DFT results

Compound  Symmetry  Method  Remark  Total spin moment [μB/formula unit]
CoPt$_2$Cu$_4$ intermetallic  P1, #1  DFT (PBEsol)  another spin order may be lower  2.04
Hf5Ir3  P63/mcm  r2SCAN meta-GGA  -  0.00
YSc2O4  Cmcm  r2SCAN meta-GGA  -  0.00
β-Ga$_2$O$_3$  C2/m, #12  HSE06 hybrid DFT  -  0.00
Ba$_8$Pt$_3$ intermetallic  R$\bar{3}$, #148  r2SCAN meta-GGA  -  0.00
ThPBr  R$\bar{3}$m, #166  r2SCAN+D4  -  0.00
Ag$_2$PdBr$_6$ (silver palladium bromide)  P$\bar{3}$1c, #163  r2SCAN+rVV10  -  0.00
TlTi$_{11}$Ge$_{11}$TaO$_{48}$  Amm2, #38  r2SCAN meta-GGA  -  0.00
MgCdSi$_2$As$_4$  I$\bar{4}$, #82  r2SCAN meta-GGA  -  0.00
Cs$_2$Zn$_3$PuF$_{12}$ (cesium zinc plutonium fluoride)  R$\bar{3}$m, #166  r2SCAN meta-GGA  -  4.00
PrScOS$_2$  P4/nmm, #129  PBEsol+SOC  another spin order may be lower  1.70
LiIn(CN$_2$)$_2$  Pbcn, #60  r2SCAN meta-GGA  -  0.00
MgVO3  Cmcm  vdW-DF2  other calculations of this phase find no net moment  1.0
KOH  P2$_1$/c, #14  r2SCAN meta-GGA  -  0.00
Ba3Nb2O2(PO4)4  P-1  r2SCAN+rVV10  -  0.00
VIrGe (vanadium iridium germanide)  F$\bar{4}$3m, #216  HSE06 hybrid DFT  -  0.00